GdZn$_{8}$In$_{14}$AlSn$_{8}$Sb$_{32}$ (P$\bar{4}$, tetragonal)
functional: r²SCAN+rVV10
remark: the magnetic order is undecided
total spin moment: 7.00 μB per formula unit

Ca5TaN5 (Pbcm)
functional: r2SCAN meta-GGA
total spin moment: 0.00 μB/formula unit

Tm11Rh4In9 (Cmmm)
functional: r2SCAN meta-GGA
remark: 4f moments left out
net moment: 0.00 μB/formula unit

rutile-type chromium(IV) oxide
functional: PBEsol+U
net moment: 2.00 μB/formula unit

ReCoIn (I4mm, tetragonal)
functional: PBEsol+SOC
total spin moment: 0.36 μB per formula unit

CuSnF$_{7}$ (Imma, orthorhombic)
functional: r2SCAN meta-GGA
magnetic moment: 0.00 μB per formula unit

dilithium tungstate(IV)
functional: r2SCAN meta-GGA
magnetic moment per formula unit: 0.00 μB

YbNi2GeP (I4mm)
functional: r2SCAN meta-GGA
net magnetic moment: 0.00 μB/formula unit

Sc$_{6}$InSi$_{2}$ (Immm, orthorhombic)
functional: r2SCAN meta-GGA
magnetic moment: 2.20 μB per formula unit

Cr$_{5}$B$_{6}$ (Cmmm, orthorhombic)
functional: r2SCAN meta-GGA
total magnetic moment per formula unit: 0.00 μB

TiWCo5IrAl4 (Pmmm)
functional: GGA-PBEsol
remark: another spin order may be lower
magnetic moment: 2.96 μB/formula unit

La12Ni6Te (Im-3)
functional: r2SCAN meta-GGA
remark: the magnetic order is undecided
net moment per formula unit: 0.00 μB

Ag$_{3}$O(SO$_{4}$) (Cc, monoclinic)
functional: r2SCAN meta-GGA
remark: the magnetic order is undecided
magnetic moment: 0.00 μB/formula unit

Co$_{3}$In$_{2}$O$_{8}$ (C2/m, monoclinic)
functional: r2SCAN meta-GGA
remark: the magnetic order is undecided
net magnetic moment: 1.00 μB per formula unit

Pr3Si2S8Cl (C2/c)
functional: r²SCAN+rVV10
remark: 4f moments left out
magnetic moment: 0.00 μB per formula unit

Ba10Cu5O17 (P-1)
functional: r2SCAN meta-GGA
total spin moment: 0.00 μB/formula unit

KBaFe4As4 (Cmmm)
functional: r2SCAN meta-GGA
magnetic moment: 0.00 μB per formula unit

LiBH$_{3}$ (C2/c, monoclinic)
functional: r2SCAN meta-GGA
total spin moment: 0.00 μB per formula unit

CoNi$_{3}$Ge$_{3}$Sb (Pm, monoclinic)
functional: r2SCAN meta-GGA
total spin moment: 0.00 μB/formula unit

KMn2Cl7 (Cmmm)
functional: DFT-LDA
remark: not the ground state
magnetic moment: 8.0 μB/formula unit

NiFe$_{2}$MoO$_{6}$ (R3, rhombohedral)
functional: r2SCAN meta-GGA
remark: another spin order may be lower
net magnetic moment: 6.0 μB per formula unit

fcc lanthanum(III) hydride
functional: GGA-PBE
total spin moment: 0.00 μB per formula unit

K$_{2}$PtAs (Cmcm, orthorhombic)
functional: r2SCAN meta-GGA
magnetic moment per formula unit: 0.49 μB

PbNiF$_{6}$ (R$\bar{3}$, rhombohedral)
functional: r²SCAN+U
net moment per formula unit: 0.00 μB